First-principles data

r2SCAN predicts that Sc3MgC4 (space group Immm) has a bulk modulus of 146 GPa.

PET-OMat-S (machine-learned potential) predicts that Au2NiRhO4 (space group R-3m) (superlattice with 1/1 periodicity) has a bulk modulus of 149 GPa.

r2SCAN gives ZnP (space group Pbca) a bulk modulus of 86 GPa.

r2SCAN predicts that Ag5Bi2O6 (space group P-31m) has a bulk modulus of 101 GPa.

PET-OMat-S (machine-learned potential) predicts that AgYTe2 (space group I-42d) has a bulk modulus of 34 GPa.

Measurements on Fe2O3 (R-3c) find a bulk modulus of 207 GPa (hematite, 298 K, adiabatic, polycrystalline average). r2SCAN gives hematite (Fe2O3) a bulk modulus of 211 GPa.

r2SCAN gives CuGa2Se4 (space group I-42m) a bulk modulus of 44 GPa.

r2SCAN predicts that Ti5Ir3 (space group P4/mmm) has a bulk modulus of 201 GPa.

r2SCAN predicts that TiAl2Ge (space group I4/mmm) has a bulk modulus of 118 GPa.

r2SCAN predicts that FeGa (space group R-3m) has a bulk modulus of 129 GPa.

r2SCAN+rVV10 gives NaNbTe2 (space group P-6m2) a bulk modulus of 52 GPa.

PBEsol gives Ti7Mn8Ga (space group Pm-3m) a bulk modulus of 179 GPa.